{"formula": "YCrxMn1−xO3 (x = 0.75)", "sg": "Pnma", "case": "configurationally random alloy", "xc": "r2SCAN+U", "volume [Å³ per atom]": 11.0}
{"formula": "CuSr2LiSb2", "sg": "P-6m2", "xc": "vdW-DF-C09", "mean electron mass [electron masses]": 0.30}
{"formula": "C18H12O4S4", "sg": "P-1", "xc": "HSE06 hybrid DFT", "calculated least direct gap [eV]": 3.17, "calculated band gap with spin-orbit coupling [eV]": 2.97}
{"formula": "CoCuSiS4", "sg": "Imma", "xc": "HSE06 hybrid DFT", "calculated band gap [eV]": 1.44}
{"formula": "In2Zn2S5", "sg": "R3m", "case": "hole carriers", "xc": "HSE06 + SOC", "Seebeck coefficient at 300 K (doping 1e+18 per cm³) [μV/K]": 524, "Seebeck coefficient at 300 K (doping 1e+19 per cm³) [μV/K]": 329, "Seebeck coefficient at 300 K (doping 1e+20 per cm³) [μV/K]": 155, "Seebeck coefficient at 300 K (doping 1e+21 per cm³) [μV/K]": 19}
{"formula": "SnPt4La2Sb3", "sg": "P-4m2", "xc": "r2SCAN meta-GGA", "density [g/cm³]": 11.2}
{"formula": "CaTlI3", "sg": "Cmcm", "xc": "r2SCAN shifted to the HSE06 gap + SOC", "onset of direct absorption at 1 per μm [eV]": 3.79, "calculated onset above band gap [eV]": 0.10, "onset of direct absorption at 10 per μm [eV]": 4.06, "direct absorption at 589 nm [per μm]": 0.00, "efficiency of an ideal solar cell 0.5 μm thick by direct absorption [%]": 0.3}
{"formula": "YbAl3(BO3)4", "sg": "R32", "xc": "r2SCAN meta-GGA", "energy above hull [meV/atom]": 0.0, "cohesive energy [eV/atom]": 6.60, "density [g/cm³]": 4.55, "formation energy with spin-orbit coupling [eV/atom]": -3.022, "experimental value": "density = 4.574 g/cm³ (single crystal, X-ray density, X-ray diffraction)"}